First-principles data

## ZnIr3NbHf (No. 129)
r²SCAN results
unit cell volume: 186.8 Å³
number of formula units Z: 2

## RbAuBr3 (C2/m)
SevenNet-0+D3(BJ) (machine-learned potential) results
unit cell volume (20 atoms): 653.6 Å³

## V4InGa (C2/m)
PET-OMat-S (machine-learned potential) results
unit cell volume: 181.9 Å³
number of atoms in the cell: 12

## AlAgZr (No. 194)
PET-MAD-S 1.6 (machine-learned potential) results
unit cell volume (6 atoms): 111.4 Å³

## CrAuS2 (No. 166)
PET-OMat-S (machine-learned potential) results
unit cell volume (hexagonal axes): 232.5 Å³
number of formula units Z: 3

## KLa2TaS4O2 (P-1)
MACE-MPA-0 (machine-learned potential) results
unit cell volume (Z = 1): 232.2 Å³

## BeSiSb2 (No. 122)
r²SCAN results
unit cell volume: 393.1 Å³
number of formula units Z: 4

## germanium nitride (No. 220)
GGA-PBEsol results
unit cell volume (28 atoms): 315.5 Å³

## Cu2NaBr3 (No. 63)
MACE-MPA-0 (machine-learned potential) results
unit cell volume (Z = 4): 655.9 Å³

## Cd2Ca3As4 (No. 12)
HISS results
unit cell volume (Z = 2): 438.3 Å³

## rocksalt vanadium nitride
PW91 results
unit cell volume (Z = 4): 70.29 Å³

## PtSrAs2O8 (No. 12)
r²SCAN results
unit cell volume (Z = 2): 327.9 Å³
volume per atom: 13.66 Å³